When Pd8Al2Te (C2/m) is calculated with r²SCAN, the formation energy relative to the convex hull is 18 meV per atom, the E_coh per atom is 4.39 eV/atom, the electronic DOS g(E_F) is 0.42 per eV per atom, the bare Sommerfeld coefficient is 11.0 mJ/(mol K²), the D_calc is 9.93 g/cm^3 and the formation energy with SOC is -0.542 eV/atom.
When BaSrTiO4 (I4mm, No. 107) is calculated with r²SCAN, the S_vib at 50 K is 13.3 J/(mol K), the S_vib at 100 K is 47.6 J/(mol K), the S_vib at 200 K is 115.5 J/(mol K), the S_vib at 298 K is 169.4 J/(mol K), the S_vib at 600 K is 280.0 J/(mol K) and the S_vib at 1000 K is 366.1 J/(mol K). Experiment gives BaSrTiO4 (phase not stated) a standard entropy of 191.6 J/(mol K).
When InAlF6 (R-3) is calculated with r²SCAN, the S_vib at 50 K is 11.2 J/(mol K), the S_vib at 100 K is 43.2 J/(mol K), the S_vib at 200 K is 112.0 J/(mol K), the S_vib at 298 K is 169.6 J/(mol K), the S_vib at 600 K is 292.0 J/(mol K) and the S_vib at 1000 K is 389.6 J/(mol K).
We ran r²SCAN on La8AuIn2 (C2/m, No. 12) and found that its formation energy relative to the convex hull is 34 meV per atom, its E_coh per atom is 4.03 eV/atom, its electronic DOS g(E_F) is 0.81 per eV per atom, its bare Sommerfeld coefficient is 21.1 mJ/(mol K²), its D_calc is 7.10 g/cm^3 and its formation energy with SOC is -0.430 eV/atom.